Formula, Symmetry, Case, Method, Remark, Energy of CH4's fragments side by side in r2SCAN [eV]
inverse spinel NiFe2O4, Imma, (110) surface, r2SCAN meta-GGA, "on (110), C next to Fe, H to O", 0.03